DFT results

r²SCAN+rVV10 gives orthorhombic Hg₄As₂BrCl (Pmma) a conventional cell volume (16 atoms) of 465.8 Å³.
DFT (r2SCAN) gives Ca2In2O5 (I4/mmm) a volume of the unit cell of 271.1 Å³, a number of atoms in the cell of 18 and a volume per atom of 15.06 Å³.